DFT results

| formula | space group | method | result |
|---|---|---|---|
| Pd2AuIn2 intermetallic | P3m1 | WC | unit cell volume (5 atoms) 94.80 Å³ |
| MoFeRh14 intermetallic | P4/mmm | r2SCAN meta-GGA | unit cell volume 220.0 Å³; number of atoms in the cell 16 |
| α-bismuth tetratitanate | - | r2SCAN meta-GGA | cell volume (68 atoms) 836.4 Å³; volume per atom 12.30 Å³ |
| Li3Rh6Si2Ge | Immm | r2SCAN+rVV10 | unit-cell volume (24 atoms) 287.6 Å³ |